Simulation summary

When MgBeGe₂P₄ [I4̄] is calculated with DFT (PBEsol), the volume of the unit cell is 312.5 Å³ and the number of formula units Z is 2.
When mercury(II) molybdate [P2/c] is calculated with DFT (PBEsol), the cell volume V (Z = 2) is 155.1 Å³.
We ran DFT (r2SCAN) on MnPtReO₇ [C2/m] and found that its conventional cell volume is 495.6 Å³ and its number of atoms in the cell is 40.
We ran DFT (r2SCAN) on Sr2LaAg6 [P6/mmm] and found that its unit cell volume is 233.6 Å³, its number of atoms in the cell is 9 and its volume per atom is 25.96 Å³.
We ran DFT (PBEsol) on ordered Nb₀.₇₅Ta₀.₂₅O₂ [Cmmm] and found that its unit cell volume (24 atoms) is 279.8 Å³.
We ran vdW-DF3-opt2 on CsNaO [R3̄m] and found that its cell volume (hexagonal axes, 18 atoms) is 414.9 Å³.
We ran MACE-MPA-0 (machine-learned potential) on Pr₂BiO₂ [I4/mmm] and found that its unit cell volume is 233.5 Å³ and its number of atoms in the cell is 10.
When BaBi₂ [C2/m] is calculated with BLYP, the conventional cell volume (12 atoms) is 530.9 Å³.
We ran DFT (PBE) on PbSnSSe [R3m] and found that its volume of the conventional unit cell (hexagonal axes) is 331.2 Å³ and its number of atoms in the cell is 12.
When CrCoIrPdPtZn₃ [P4/nmm] is calculated with DFT (r2SCAN), the volume of the conventional unit cell (16 atoms) is 217.0 Å³.
We ran SOGGA on CaAuAg₃ [I4mm] and found that its unit cell volume (Z = 2) is 205.1 Å³ and its volume per atom is 20.51 Å³.
We ran GFN1-xTB (tight binding) on Mo₃S₂Se₄ [P3m1] (remark: doubtful: it relaxed to a cell whose proportions differ from the given one's by over 8%) and found that its unit cell volume (9 atoms) is 178.2 Å³.
We ran LAK on Li₂ClF [P4/mmm] and found that its cell volume V (4 atoms) is 50.81 Å³ and its volume per atom is 12.70 Å³.
When K₂TaNbO₆ [P4/mmm] is calculated with PET-MAD-S 1.6+D3(BJ) (machine-learned potential), the volume of the unit cell is 126.7 Å³ and the number of formula units Z is 1.
We ran HSE12+SOC on SrCa₅Se₆ [C2/m] and found that its volume of the unit cell (24 atoms) is 647.0 Å³.
We ran PET-MAD-S 1.6 (machine-learned potential) on In₃BAs₃Sb [Pmm2] and found that its cell volume V (8 atoms) is 202.0 Å³ and its volume per atom is 25.25 Å³.
We ran OFR2 on Cd2Ge3O8 [C2/m] and found that its unit cell volume is 297.4 Å³ and its number of atoms in the cell is 26.
We ran DFT-LDA on IrNi₃GeSi₃ [Pm] and found that its unit-cell volume is 100.8 Å³, its number of atoms in the cell is 8 and its volume per atom is 12.60 Å³.
When Cd₅S₂SeTe₂ [R3m] is calculated with DFT (PBEsol), the cell volume V (hexagonal axes, 30 atoms) is 871.8 Å³.
We ran DFT (r2SCAN) on Cs₃Ag₃P₂ [R3̄m] and found that its volume of the conventional unit cell (hexagonal axes, 24 atoms) is 764.2 Å³.
We ran hybrid DFT (HSE06) on Nb₆IrSn [Pm3̄] and found that its unit cell volume is 140.5 Å³ and its number of atoms in the cell is 8.
We ran r2SCAN+rVV10 on Ba₂MgHgO₄ [P4/mmm] and found that its volume of the unit cell is 144.2 Å³ and its number of atoms in the cell is 8.
We ran hybrid DFT (HSE06) on MnRh2Al [Fm-3m] and found that its volume of the unit cell (Z = 4) is 219.5 Å³.
We ran DFT (PBEsol) on Be2Si2Bi3Sb [C2] and found that its volume of the unit cell (16 atoms) is 417.5 Å³.
When CuAl2-type In₂Cu [I4/mcm] is calculated with DFT (PBEsol), the volume of the unit cell is 230.0 Å³ and the number of atoms in the cell is 12.
When Li₂Pd₃AuH₃ [P6̄2m] is calculated with r2SCAN+rVV10, the volume of the conventional unit cell is 102.3 Å³ and the number of formula units Z is 1.
We ran EAM (force field) on TaFeNi2 [P4/mmm] and found that its unit cell volume is 48.12 Å³ and its number of atoms in the cell is 4.
When Ti₄W₃IrSi₈ [Pm] is calculated with PET-OMAD-S (machine-learned potential), the cell volume (16 atoms) is 224.7 Å³.
When Li₂TiN₂ [P3̄m1] is calculated with DFT (r2SCAN), the conventional cell volume (5 atoms) is 43.75 Å³.
When YNbIr₂Sb₂ [Pmn2₁] is calculated with DFT (r2SCAN), the unit cell volume is 258.1 Å³ and the number of formula units Z is 2.
When WMo₂Cr [P4mm] is calculated with DFT (r2SCAN), the unit-cell volume is 58.79 Å³ and the number of atoms in the cell is 4.
We ran DFT-LDA on Sr₄PBiO [I4mm] and found that its cell volume V (Z = 2) is 388.2 Å³ and its volume per atom is 27.73 Å³.